HSE06 run on O13P2W3 (P2_1/m, no. 11) finished: largest unsigned sphere-projected magnetic moment among tungsten sites = 0.60 μ_B
HSE06 run on CdF8HgNa2 (P-1, no. 2) finished: largest unsigned sphere-projected magnetic moment among mercury sites = 0.34 μ_B, largest unsigned sphere-projected magnetic moment among fluorine sites = 0.20 μ_B, largest unsigned sphere-projected magnetic moment among cadmium sites = 0.19 μ_B
HSE06 run on YBi2O4Se (P4/mmm) finished: largest unsigned sphere-projected magnetic moment among selenium sites = 0.75 μ_B
HSE06 run on AgCl4LiMn (Imma, no. 74) finished: largest unsigned sphere-projected magnetic moment among manganese sites = 4.50 μ_B
HSE06 run on Br6MnNa3 (C2/c, no. 15) finished: largest unsigned sphere-projected magnetic moment among manganese sites = 4.01 μ_B
HSE06 run on Cl6KMo (C2/c, no. 15) finished: largest unsigned sphere-projected magnetic moment among molybdenum sites = 0.70 μ_B
HSE06 run on La2Mn2O7Ra (I4/mmm, no. 139) finished: largest unsigned sphere-projected magnetic moment among manganese sites = 3.53 μ_B
HSE06 run on Mn7O24P6 (P-1, no. 2) finished: largest unsigned sphere-projected magnetic moment among manganese sites = 4.33 μ_B
HSE06 run on Bi2MnO6Pd (R3, no. 146) finished: largest unsigned sphere-projected magnetic moment among manganese sites = 3.93 μ_B
HSE06 run on K2Mo3Ni2O12 (P2_1/c, no. 14) finished: largest unsigned sphere-projected magnetic moment among nickel sites = 1.72 μ_B
HSE06 run on Eu2FeSbO6 (C2/m) finished: largest unsigned sphere-projected magnetic moment among europium sites = 6.41 μ_B, largest unsigned sphere-projected magnetic moment among iron sites = 3.57 μ_B
HSE06 run on Ag3Br2CrF6 (P-1, no. 2) finished: largest unsigned sphere-projected magnetic moment among chromium sites = 1.69 μ_B, largest unsigned sphere-projected magnetic moment among silver sites = 0.39 μ_B, largest unsigned sphere-projected magnetic moment among bromine sites = 0.14 μ_B